{"formula": "monoclinic NiP₂", "xc": "r²SCAN+rVV10", "density [g/cm³]": 4.60, "energy above competing phases [meV/atom]": 32, "cohesive energy [eV/atom]": 4.42, "expt.": "density 4.62 g/cm³"}
{"formula": "CaMn2(P2O7)2", "sg": "P1", "xc": "r²SCAN+U and HSE06", "remark": "signs depend on the cell's orientation", "piezoelectric strain coefficient (d31) [pC/N]": 1.3, "piezoelectric strain coefficient (d32) [pC/N]": -1.4, "piezoelectric strain coefficient (d33) [pC/N]": -5.4, "piezoelectric strain coefficient (d34) [pC/N]": -5.8, "piezoelectric strain coefficient (d35) [pC/N]": 8.5, "piezoelectric strain coefficient (d36) [pC/N]": 7.3}
{"formula": "tetragonal InPd₂Zr₂Sb", "sg": "I4̄2d, No. 122", "case": "temperature: 300 K", "xc": "r²SCAN", "median free path (heat carriers) [nm]": 72, "median speed (heat carriers) [km/s]": 2.5, "median lifetime (heat carriers) [ps]": 22}
{"formula": "monoclinic ZnCa₃O₄(010) surface", "sg": "Cm, No. 8", "xc": "r²SCAN", "surface ionization energy [eV]": 4.18}
{"formula": "Sc2RhPd", "sg": "Fm-3m", "xc": "SG4", "lowest optical phonon at the zone centre (negative if imaginary) [cm⁻¹]": 113.5}
{"formula": "monoclinic RhZr₅", "sg": "C2/m, No. 12", "xc": "r²SCAN", "elastic constant (C46) [GPa]": -13.8}
{"formula": "tetragonal PdHg(101) on a rhombohedral ZnPtF₆(011̄2) substrate", "xc": "r²SCAN+rVV10", "shortest distance across [Å]": 2.26, "interface dipole [eV]": -1.89}
{"formula": "orthorhombic Co₇Ni₂", "sg": "Immm, No. 71", "xc": "PBEsol", "volume [Å³ per atom]": 10.4}
{"formula": "Er2O2S", "sg": "P-3m1", "case": "at 600 K", "xc": "r²SCAN", "frequency below which heat is carried (50%) [cm-1]": 70, "frequency below which heat is carried (90%) [cm-1]": 154}
{"formula": "tetragonal CdNaCsSe₂", "sg": "I4̄m2, No. 119", "xc": "r²SCAN+rVV10", "calculated band gap [eV]": 1.81}
{"formula": "monoclinic Sn₃Mo₂Nb₄C₃", "sg": "C2/c, No. 15", "xc": "r²SCAN", "volume [Å³ per atom]": 15.5}
{"formula": "ZrTi2Ni3Si3", "sg": "P3m1", "case": "+3% biaxial strain in the (0001) plane, other dimensions held", "xc": "PBEsol", "energy relative to the unstrained cell [meV/atom]": 30.36, "mean in-plane stress, positive in tension [GPa]": 10.34}